Calculated properties

* V4C2SnPb [P-6m2, no. 187]: SCAN+rVV10 (remark: doubtful: it includes the strain energy of another functional's geometry) formation energy -0.4 eV per atom
* Ca2MgNi2 [Immm, no. 71]: r2SCAN permittivity at 633 nm (ε1) -5.1, permittivity at 633 nm (ε2) 18
* HfNbCSb [P63mc, no. 186]: HSE06 density of states within about 0.2 eV of the Fermi level 0.220 states/eV per atom
* Y3Sc4N7 [R-3m]: HSE06 calculated widest gap near the Fermi level 0.890 eV, calculated gap between filled and empty levels 0.890 eV
* LiEuCo4P4 [P4/mmm, no. 123]: r2SCAN states at the Fermi level 0.59 per eV per atom
* non-crystalline Al50N50, nickel-on-aluminum substitution, avg. over sites: HSE06 (remark: this method missed its lab check in oxides; a learned potential made the glass) vertical level above valence band (charge 0 to -1) 1.88 eV, vertical level below conduction band (charge 0 to -1) 1.64 eV, vertical level above valence band (charge -2 to -1) 2.08 eV, vertical level below conduction band (charge -2 to -1) 1.44 eV
* Hf2ZnN [P63/mmc], (10-10) surface: PBEsol surface energy 1.7 J/m²
* Y2ZnTiO6 [P21/c, no. 14]: r2SCAN nearest neighbours (Ti–O) 1.95 Å, nearest neighbours (Zn–O) 2.09 Å, nearest neighbours (Y–O) 2.23 Å
* MgNb2O6 [Pbcn, no. 60], titanium-on-niobium substitution: r²SCAN with HSE06 band edges zero phonon line (electron capture at charge 0) 4.17 eV
* 2H-WS2 [P63/mmc], N on S's site next to Ta on W's site: r2SCAN binding energy (positive if they attract) (N_S(0) + Ta_W(-1) → N_S–Ta_W(-1)) -0.03 eV, binding energy (positive if they attract) (N_S(-1) + Ta_W(-1) → N_S–Ta_W(-2)) -0.55 eV
* Ti2TeS3 [Pm, no. 6]: r²SCAN+rVV10 resistivity times mean free path along worst axis 301 ×10⁻¹⁶ Ω m²
* Y2AlSb [Amm2]: r²SCAN+rVV10 states at Fermi level with spin-orbit coupling 0.52 per eV per atom
* NiAs(10-10) (P63/mmc)/MoSe2(0001) (P63/mmc) junction: r²SCAN+rVV10 (remark: this method failed a lab check: work of separation) work of separation 0.38 J/m²
* Y4Rh2Co2BC [I4/mmm, no. 139], ε = -1.5% along [001], all other strain components zero: r2SCAN calculated band gap 0.0 eV
* ZrSnSe4 [Imm2, no. 44]: r²SCAN+rVV10 bulk modulus 29 GPa
* antiperovskite Ba3SnO, uniaxially strained by -1.5% along [001]: WC energy relative to the unstrained cell 1.576 meV/atom, uniaxial stress, positive in tension -1.062 GPa
* SrCaLa2Ir [P4/mmm, no. 123]: r2SCAN states at the Fermi level 0.63 per eV per atom
* MgHgZn2Se4 [I-42m, no. 121]: derived from AMSET without the carriers' screening of phonons (r²SCAN's bands fitted to HSE06's, with spin-orbit coupling), and from the phonons' Boltzmann equation (r²SCAN+rVV10) peak figure of merit with holes at 600 K for the lattice scaled from 300 K 0.36
* nevskite (BiSe), neutral selenium vacancy defect, 2d site at (1/3, 2/3, 0.06), Se-rich limit: r²SCAN+rVV10 unrelaxed formation energy 2.10 eV
* DyRh2Ge2 [I4/mmm, no. 139]: r2SCAN interband ε2 (3 eV) 9.6, interband ε2 (5 eV) 8.2
* La2MoO6 [I41/acd, no. 142]: Boltzmann equation in r²SCAN share of the lattice thermal conductivity that is tunnelling between modes at 300 K by the Boltzmann equation in r2SCAN 17.79 %, ratio of the lattice thermal conductivity in r2SCAN at 300 K in the best direction to that in the worst 1.43, lattice thermal conductivity in r2SCAN at 300 K in the worst direction 2.41 W/(m K), mean width of the phonons, as a share of their frequency, in r2SCAN at 300 K 3.1 %, mean lattice thermal conductivity at 300 K by the Boltzmann equation in r2SCAN 3.10 W/(m K)
* Fe4Ru8GaSi3 [R-3m, no. 166]: r2SCAN mean Bader basin volume (Fe) 9.4 Å³, mean Bader basin volume (Ru) 15.5 Å³, mean Bader basin volume (Ga) 10.9 Å³, mean Bader basin volume (Si) 10.7 Å³
* Cs2AgSbCl6 double perovskite [Fm-3m, no. 225], (331) facet: r²SCAN+rVV10 (remark: perhaps lowered by a distortion) surface energy 0.3 J/m²
* Na6O(PO4)I [F-43m, no. 216]: r2SCAN electron effective mass 0.43 electron masses
* Zr5SiSb3 [P63/mcm, no. 193], (0001) facet: r2SCAN work function 3.4 eV
* LiAgMgGeTe4 [I-4]: r2SCAN formation energy -0.5 eV per atom
* Al2Ga2TeSeS2 [Cm, no. 8]: PET-OMAD-S+D3(BJ) (machine-learned potential) bulk modulus 32 GPa
* Ba3MoO6 [C2/m, no. 12], (11-1) facet, terminated by O over BaMoO2, from the bulk band edges: HSE06 surface electron affinity 2.4 eV
* Mg2GeS4 [Pnma], F on S's site, site 8d at 0.17 0.52 0.25: HSE06 (remark: further charges may be stable) transition level above valence band (+1/-1) 2.06 eV, transition level below conduction band (+1/-1) 1.44 eV
* interface of Ge with Si on a (110) Si0.65625Ge0.34375 substrate: HSE06+SOC electron barrier from the first layer into the second -0.360 eV, hole barrier from the first layer into the second 0.905 eV, calculated first layer's gap 0.477 eV, calculated second layer's gap 1.023 eV; vs experiment: the interface of Si with Ge: conduction band offset 0.15 eV (Si's edge is the higher, 298 K, n-n heterojunction, Ge grown on cleaved Si, current-voltage), valence band offset 0.4 eV (in size, (111) face, Si deposited on cleaved Ge(111), photoemission)
* RbMg4Sb2As [P4/mmm, no. 123]: r²SCAN+rVV10 electron density of states mass 0.30 m_e, effective density of conduction states at 300 K 4.2e+18 per cm³, distance to the next conduction band 0.31 eV, hole mass 0.60 m_e, hole density of states mass 1.6 m_e, effective density of valence states at 300 K 5e+19 per cm³
* ScNi3 [Pm-3m, no. 221]: r2SCAN formation energy -0.4 eV per atom